We ran r²SCAN+rVV10 on K3Sm2HoTe6 (C2/m) and found that its unit cell volume (Z = 2) is 852.2 Å³ and its volume per atom is 35.51 Å³.

We ran optB88-vdW on Ru3Ge2 (P-3m1) and found that its cell volume (Z = 1) is 77.84 Å³.